(101̄1)-oriented Chevrel-phase Mo₆S₈Y surface [#148], outermost layer a half-occupied layer of Y, subsurface S by DFT (r2SCAN) → work function 4.80 eV
MgZrRh2 [P4/mmm], (110) surface by DFT (r2SCAN) → work function 4.22 eV